{"formula": "Bi2Pd2Sr", "sg": "C2/m, monoclinic", "xc": "r2SCAN+rVV10", "density of states at the Fermi energy including spin-orbit interaction [per eV per atom]": 0.42}